DFT results

MnAt2 [P-3m1] by r²SCAN+rVV10 -> ΔEf -0.58 eV per atom
AgIn(SO₄)₂ [C2/m] by DFT-r2SCAN -> largest phonon frequency in the Brillouin zone 1287 1/cm, ωLO,max at Γ 1287 1/cm, mean phonon frequency 470 1/cm, TD derived from the average phonon frequency 901 K, maximum phonon gap width Δω_max 303 1/cm, ZPE 87.3 meV per atom